Calculated properties

Mo7Tc2Pb [P4/nmm] by r²SCAN+rVV10 -> total magnetization per formula unit 0.00 μ_B
trigonal OsTh2La2Na [P-3m1] by PBEsol -> total magnetic moment 0.00 μB/formula unit
Rb2K2BeP2 [R-3m] by r²SCAN+rVV10 -> magnetic moment 0.00 μB/formula unit
tetragonal Ba3CS [I41/amd] by r²SCAN (remark: the magnetic order is undecided) -> total spin moment 0.17 μB/formula unit